Computed values

Q: What does PBEsol give for ordered Cd0.25Hg0.75S in Pmm2, No. 25?
A: The energy relative to the I-42m order is -0.391 meV/atom.